Calculated properties

MoNi₃As₃ (space group C2/m, monoclinic) | r2SCAN+rVV10 | volume of the unit cell 390.6 Å³ | number of atoms in the cell 28
Ba₂TiSnO₆ (space group P4mm, tetragonal) | GGA-PBEsol | volume of the unit cell 135.2 Å³ | number of formula units Z 1 | volume per atom 13.52 Å³
CaLu₂Ag₂S₅ (space group Cm, monoclinic) | r²SCAN | volume of the unit cell 427.8 Å³ | number of atoms in the cell 20
Mg₂B₃ (space group C2/m, monoclinic) | MACE-MPA-0 (machine-learned potential) | volume of the unit cell (Z = 2) 134.1 Å³
K₂SiTe₃ (space group C2/m, monoclinic) | r²SCAN | volume of the unit cell (Z = 4) 940.3 Å³
DyCoB₄ (space group Pbam, orthorhombic) | GGA-PBE | volume of the unit cell 227.3 Å³ | number of atoms in the cell 24 | volume per atom 9.470 Å³
Cs₃NiO₂(CO₃) (space group P1̄, triclinic) | r2SCAN+U | volume of the unit cell 439.4 Å³ | number of atoms in the cell 20
Cs₂AgF₄ (space group Cmce, orthorhombic) | rev-vdW-DF2 | volume of the unit cell 592.5 Å³ | number of atoms in the cell 28 | volume per atom 21.16 Å³
Au₆AgSn₈ (space group R3̄, rhombohedral) | GGA-PBEsol | volume of the unit cell (hexagonal axes) 1051 Å³ | number of atoms in the cell 45
gray antimony (Sb) | LDA | volume of the unit cell (hexagonal axes) 179.1 Å³ | number of atoms in the cell 6 | volume per atom 29.85 Å³
zinc silicon diarsenide (ZnSiAs₂) (space group Pna2₁, orthorhombic) | GGA-PBEsol | volume of the unit cell (Z = 4) 340.6 Å³
VWCr₂ (space group Fm3̄m, cubic) | GGA-PBEsol | volume of the unit cell (16 atoms) 203.6 Å³ | volume per atom 12.72 Å³